Calculated properties

compound & space group & system & method & result & experimental value \\
\hline
CuFe$_{5}$O$_{8}$ & No. 216 & - & r2SCAN+U & volume 10.7 Å³/atom & - \\
Al & R-3m & - & r²SCAN & unscreened plasma energy of free electrons 11.69 eV; least unscreened plasma energy over polarisations 11.46 eV; lowest plasmon 16.03 eV; plasmonic quality −ε1/ε2 at 633 nm 3.2; sunlight absorbed by an opaque piece 8 %; daylight through a 10 nm film 8 % & Al (Fm-3m): plasma energy 14.76 eV (Drude parameter) \\
Ru$_{2}$SbAs$_{3}$ & No. 6 & holes & HSE06 + spin-orbit coupling & Seebeck coefficient at 600 K (doping 1e+18 per cm³) 573 μV/K; Seebeck coefficient at 600 K (doping 1e+19 per cm³) 390 μV/K; Seebeck coefficient at 600 K (doping 1e+20 per cm³) 214 μV/K; Seebeck coefficient at 600 K (doping 1e+21 per cm³) 102 μV/K & - \\
Cs$_{2}$LiNpI$_{6}$ & No. 166 & - & r2SCAN+U & sizes of spin moments (with spin-orbit coupling, Np) 3.72 μB; net spin moment (with spin-orbit coupling) 3.89 μB per formula unit & - \\